When MgAgAuGeS4 (I-4) is calculated with MACE-MPA-0 (machine-learned potential), the conventional cell volume (16 atoms) is 364.0 Å³ and the volume per atom is 22.75 Å³.
When Na2AcLuS4 (P2/m) is calculated with DFT-HSE06, the conventional cell volume (Z = 1) is 197.8 Å³.
When Au2Sb2TeSe (Cc) is calculated with r²SCAN+rVV10, the conventional cell volume is 624.7 Å³ and the number of formula units Z is 4.
We ran DFT-PBEsol on ScFeBC (P4/nmm) and found that its conventional cell volume is 84.45 Å³ and its number of formula units Z is 2.
When LuGa2 (P6/mmm) is calculated with DFT-r2SCAN, the conventional cell volume is 56.36 Å³ and the number of formula units Z is 1.
We ran DFT-r2SCAN on Li₆CuSi₂ (P3̄m1) and found that its conventional cell volume is 125.1 Å³ and its number of formula units Z is 1.
When Rb2CaMgF6 (Fm-3m) is calculated with DFT-PBEsol, the conventional cell volume is 609.0 Å³ and the number of formula units Z is 4.
When chalcopyrite CuAlS₂ (I4̄2d) is calculated with DFT-PBE, the conventional cell volume is 300.5 Å³ and the number of formula units Z is 4.
We ran PET-OMAD-S (machine-learned potential) on AgGaS₂ (Pna2₁) and found that its conventional cell volume is 336.0 Å³ and its number of formula units Z is 4.
When Sc3AsSe6 (C2/m) is calculated with r²SCAN+rVV10, the conventional cell volume (40 atoms) is 1002 Å³.
We ran DFT-PBEsol on SrSO₃ (P2₁/m) and found that its conventional cell volume is 139.2 Å³ and its number of atoms in the cell is 10.
When CdHgSTe (Pmm2) is calculated with DFT (LDA), the conventional cell volume is 115.6 Å³ and the number of formula units Z is 1.
We ran DFT-r2SCAN on Ti₈Mo₂Rh (C2/m) and found that its conventional cell volume is 355.5 Å³, its number of atoms in the cell is 22 and its volume per atom is 16.16 Å³.
When chalcopyrite AgGaSe₂ is calculated with DFT-PBEsol, the conventional cell volume (16 atoms) is 388.8 Å³.
We ran PW91 on Pd (Fm3̄m) and found that its conventional cell volume (4 atoms) is 61.42 Å³.
We ran r²SCAN+rVV10 on Pb₆SiO₈ (F4̄3m) and found that its conventional cell volume is 1175 Å³ and its number of atoms in the cell is 60.
We ran DFT-PBEsol on Rh₃ReAs₄ (Pm) and found that its conventional cell volume (Z = 1) is 122.9 Å³.
We ran PET-OMat-S (machine-learned potential) on Au2SnBi (Pmmn) and found that its conventional cell volume is 200.0 Å³ and its number of atoms in the cell is 8.
We ran r²SCAN+D4 on Cu₆ZnAl (P6̄m2) and found that its conventional cell volume is 94.54 Å³ and its number of atoms in the cell is 8.
We ran DFT-PBEsol on chalcopyrite CdSiAs₂ (I4̄2d) and found that its conventional cell volume is 378.4 Å³ and its number of atoms in the cell is 16.
We ran r²SCAN+D3(BJ) on C₂₀H₁₈ (C2) and found that its conventional cell volume is 662.7 Å³ and its number of atoms in the cell is 76.
When KLiTaNbO₆ (R3) is calculated with SevenNet-l3i5+D3(BJ) (machine-learned potential), the conventional cell volume (hexagonal axes) is 391.1 Å³, the number of atoms in the cell is 30 and the volume per atom is 13.04 Å³.
We ran DFT-r2SCAN on TbPd₃Au₄ (P4₂22) and found that its conventional cell volume (16 atoms) is 277.9 Å³.
When AgAsS₂ (Pc) is calculated with DFT-PBE, the conventional cell volume is 172.1 Å³, the number of atoms in the cell is 8 and the volume per atom is 21.51 Å³.